Computed values

We ran r²SCAN on monoclinic CrLuO$_{4}$Cl (#12) and found that its V$_{zz}$(Lu) is -5.85 ×10²¹ V/m², its asymmetry parameter η of the Lu EFG tensor is 0.96, its absolute value of the nuclear quadrupole coupling constant of lutetium is 494 MHz, its highest ν$_{NQR}$(Lu) is 95.3 MHz, its V$_{zz}$(Cr) is 3.44 ×10²¹ V/m² and its asymmetry parameter η of the Cr EFG tensor is 0.50.

When triclinic C$_{8}$H$_{10}$CuN$_{6}$S$_{2}$ (#2) is calculated with r²SCAN+rVV10, the shortest N–H distance is 1.01 angstrom, the shortest C–H distance is 1.08 angstrom, the shortest C–N distance is 1.17 angstrom, the N–N nearest-neighbor distance is 1.37 angstrom, the shortest C–S distance is 1.61 angstrom and the shortest Cu–N distance is 1.93 angstrom.

We ran r²SCAN on rhombohedral Ni$_{6}$V (#166) and found that its electronic DOS at the Fermi energy is 0.92 per eV per atom.

When TiVSn4 (I4/mcm) is calculated with r²SCAN, the shortest Ti–V distance is 2.85 angstrom and the shortest V–Sn distance is 2.87 angstrom.

When Sr2CoWO6 (P21/c) (at 300 K) is calculated with r²SCAN+U, the frequency at 50% cumulative lattice thermal conductivity for 100 nm grains is 71 1/cm and the frequency at 90% cumulative lattice thermal conductivity for 100 nm grains is 357 1/cm.

We ran PBEsol+U on columbite-type manganese(II) metavanadate (remark: without LO-TO splitting) and found that its ω$_{max}$(Γ) is 868 1/cm.

When cubic CrAg$_{3}$Se$_{4}$ (#215) is calculated with r²SCAN+rVV10, the G-modulus is 4.2 GPa, the Young's modulus of elasticity is 11.9 GPa, the ν is 0.41, the D$_{calc}$ is 4.98 g/cm3, the bulk modulus of elasticity is 22.3 GPa and the elastic anisotropy index Aᵁ is 6.2.

We ran r²SCAN on hexagonal Al$_{5}$Ba$_{5}$Sb (#187) and found that its V$_{zz}$(Sb) is -1.47 ×10²¹ V/m², its asymmetry parameter η of the Sb EFG tensor is 0.00, its absolute value of the nuclear quadrupole coupling constant of antimony is 19.2 MHz and its highest ν$_{NQR}$(Sb) is 5.77 MHz.

When monoclinic V$_{2}$NbSr$_{3}$O$_{9}$ (#3) is calculated with r²SCAN+U, the energy above the hull (EAH) is 0.0 meV atom⁻¹ and the D$_{calc}$ is 5.50 g/cm3.

When Sc substituting for Zr in ZrIr2Pd (P4/mmm) (1 in 8) is calculated with r²SCAN, the substitutional energy is 0.3 eV.

When monoclinic Sn$_{2}$InSr$_{2}$ (#12) is calculated with r²SCAN, the density of states at the Fermi level with spin-orbit coupling is 0.26 per eV per atom.

We ran r²SCAN on monoclinic AgCsTe$_{2}$ (#12) and found that its bulk modulus B is 16 GPa.